DFT results

HSE06 fit to orders predicts that MgV2O5 [Cmcm] (transition: Néel) has a paramagnetic Curie temperature θp by energy-mapping analysis with HSE06 of -27 K.